Simulation summary

According to HSE06 hybrid DFT, RhS2O6F2 in P-1 has an electronic contribution to the dielectric constant of 2.58, an index of refraction (n) of 1.60, a birefringence magnitude of 0.152, a below-bandgap Fresnel reflectance of 0.054 and an αe of 12.0 Å³ per formula unit.

At the r2SCAN meta-GGA level, AlZn6PtBa2 in R-3m shows a volume of 23 Å³/atom.

At the r2SCAN meta-GGA level, RhNi2Te2 in P21/m shows a largest sphere-integrated spin magnetic moment of 0.41 μ_B.

According to rMGGAC, MoNbSeTe3 in P3m1 (under biaxial strain of -3% in the (0001) plane) has a total magnetic moment per atom of 0.1 Bohr magnetons per atom.